compound, symmetry, case, method, calculated band-gap energy [eV]
Pt-Ni-Cu compound PtNiCu₂, I4̄m2, -, HSE06, 0.0
Na₃In₂Hf₄N₈F, P3m1, -, HSE06, 3.0
nickel palladium neptunium oxide (NiPdNpO₆), P3̄1c, -, HSE06, 2.5
BaAs₂S₄, P2₁/c, -, r2SCAN+rVV10, 1.9
ScP₃O₉, Cc, -, HSE06, 7.3
uranium zirconium carbide (U₄Zr₅C₉), P3̄m1, -, r²SCAN, 0.0
Ca2RuRhGe2, P-4m2, on the lattice of Sr2RuRhGe2, GGA-PBEsol, 0.0
francium aluminum oxide (FrAlO₂), Fd3̄m, -, HSE06, 5.6
Nb-Mo-W compound Nb₃MoW, Cmcm, -, r²SCAN, 0.0
Hg2Be9Te9, P3m1, -, HSE06, 1.4
Co4Ni4As3P, I4mm, -, GGA-PBEsol, 0.0
zinc indium aluminum selenide (ZnInAlSe₄), I4̄, -, r²SCAN, 2.0
MgRhSn2, Cmcm, -, r²SCAN, 0.0
BaTiO, I4/mmm, -, r²SCAN, 0.0
lanthanum manganese americium oxide (LaMn₂AmO₆), Pmc2₁, -, HSE06, 1.4
Cd₆S₄SeTe, P3m1, -, LC-ωPBE, 5.3